DFT results

formula; space group; case; functional; mean separation ⟨d⟩ between nickel and its 11 closest neighbors [angstrom]; mean separation ⟨d⟩ between copper and its 11 closest neighbors [angstrom]
monoclinic CuNiZn2Ge; P2/c, monoclinic; (2+2) SL; DFT (r2SCAN); 2.534; 2.571